Computed values

phonons alone in r2SCAN, at 300 K predicts that SrPtSb-type BaPtAs has an electron MFP at 300 K from r²SCAN of 3.2 nm.
phonons alone in r2SCAN, at 300 K gives TiNiBe4 [P-6m2, hexagonal] an electron MFP at 300 K from r²SCAN of 5.3 nm.